Task: estimate the r²SCAN+U fit to orders, Monte Carlo result for CoFeLiO₃ (space group C2/m) (transition: Curie).
Answer: TC from Jij fitted to energies of spin configurations 228 K

Task: estimate the r2SCAN result for Bi₂Ga₂Na (space group P6₃/mmc).
Answer: net magnetic moment μ 0.00 μB/atom

Task: estimate the r2SCAN result for BaIr2As2 (space group I4/mmm).
Answer: density 10.37 g/cc, energy above the lowest-energy combination of other phases -33 meV atom⁻¹, atomization energy per atom 5.16 eV per atom and electronic density of states at the Fermi level N(EF) 0.54 per eV per atom

Task: estimate the r²SCAN+rVV10 result for Mg(SO3F)2·2H2O (space group P21/c).
Answer: density 2.25 g/cc, energy above the lowest-energy combination of other phases 22 meV atom⁻¹ and atomization energy per atom 4.15 eV per atom